Calculated properties

PBEsol+DMFT gives TaVSSe₃ (No. 156) an electronic specific heat coefficient Cel/T of 14.226 mJ/(mol K²).